DFT results

barium calcium antimonide BaCa3Sb2 (P4/nmm, #129)
functional: GGA-PBE
volume of the unit cell (12 atoms): 420.2 Å³

intermetallic Mg3Sc6HfTi2 (Cmmm, #65)
functional: r²SCAN
volume of the unit cell: 540.8 Å³
number of formula units Z: 2

intermetallic Li4BaBi2 (R-3m, #166)
functional: r²SCAN
unit cell volume (hexagonal axes): 550.8 Å³
number of formula units Z: 3

magnesium zinc cadmium oxide Mg2ZnCdO4 (P-4m2, #115)
functional: PET-OMat-S (machine-learned potential)
unit cell volume: 106.8 Å³
number of atoms in the cell: 8

In2AlSb3 (Imm2)
functional: GGA-PBEsol
volume of the conventional unit cell: 392.6 Å³
number of atoms in the cell: 12

intermetallic KTl2Bi (Fm-3m, #225)
functional: PW91
unit cell volume (Z = 4): 543.7 Å³

intermetallic PaAl3 (Pm-3m, #221)
functional: r²SCAN
volume of the unit cell: 78.88 Å³
number of formula units Z: 1
volume per atom: 19.72 Å³

LaSbS2F2 (Pmn21)
functional: rVV10
cell volume V (12 atoms): 237.1 Å³

intermetallic NbCo2Al3 (P4/mmm, #123)
functional: GGA-PBEsol
cell volume (6 atoms): 77.48 Å³

scandium silicide Sc3Si (Pm-3m, #221)
functional: HSE
unit cell volume (Z = 1): 81.08 Å³
volume per atom: 20.27 Å³

B2 HfRu (Pm-3m)
functional: B3LYP
cell volume: 34.76 Å³
number of formula units Z: 1

In3PAsSb (P3m1)
functional: GGA-PBEsol
volume of the conventional unit cell: 175.9 Å³
number of atoms in the cell: 6